* monoclinic LaIn3Cl6 (P21/c, #14): r²SCAN+rVV10 volume 31.4 A^3/atom
* chalcopyrite CaGeN2: r²SCAN+rVV10 volume 13.0 A^3/atom
* hexagonal Ag2B (P63/mmc, #194): DFT (LDA) volume 13.3 A^3/atom
* orthorhombic SrPdAgGe2 (F222, #22): hybrid DFT (HSE06) volume 20.7 A^3/atom